Compound, Space group, Theory, Result
Rh₁₀GeAs₄, R3̄m, r²SCAN, interband ε2 (0.5 eV) 32; interband ε2 (0.75 eV) 16; interband ε2 (1 eV) 16; interband ε2 (1.25 eV) 14; interband ε2 (1.5 eV) 12; interband ε2 (2 eV) 14
Ti₂Ru₃Ge, Cmmm, r²SCAN, interband ε2 (3 eV) 31; interband ε2 (5 eV) 14
Mg₅Pt₄Au, P4/mmm, r²SCAN, interband ε2 (3 eV) 8.2; interband ε2 (5 eV) 4.3
Ag₂Zn₃, R3̄m, r²SCAN, interband ε2 (3 eV) 7.8; interband ε2 (5 eV) 2.8
Nb₂Pd₈Ga, Immm, r²SCAN, interband ε2 (3 eV) 23; interband ε2 (5 eV) 7.5
TiNiPd, C2/m, r²SCAN, interband ε2 (3 eV) 26; interband ε2 (5 eV) 9.9
NiPt, I4₁/amd, r²SCAN, interband ε2 (3 eV) 12; interband ε2 (5 eV) 5.3
SrCu₂In₃, Cmcm, r²SCAN, interband ε2 (3 eV) 14; interband ε2 (5 eV) 5.3
TiWP₂, Imm2, r²SCAN, interband ε2 (3 eV) 15; interband ε2 (5 eV) 14
YMg2Al6, P6/mmm, r²SCAN, interband ε2 (3 eV) 15; interband ε2 (5 eV) 3.7
YPd2Sn, P21/m, r²SCAN, interband ε2 (0.5 eV) 45; interband ε2 (0.75 eV) 26; interband ε2 (1 eV) 29; interband ε2 (1.25 eV) 27; interband ε2 (1.5 eV) 19; interband ε2 (2 eV) 10
VPdGa2, P4/mmm, r²SCAN, interband ε2 (3 eV) 15; interband ε2 (5 eV) 9.7